formula & space group & method & phonon cutoff frequency [cm-1] & highest zone-center longitudinal optical phonon frequency [cm-1] & phonon band center [cm-1] & θ_D (from mean phonon frequency) [K] & maximum phonon gap width Δω_max [cm-1] & zero-point vibrational energy [meV/atom] \\
\hline
MgNiO2 & R-3m & r²SCAN+U & 664 & 650 & 364 & 697 & 0 & 67.6 \\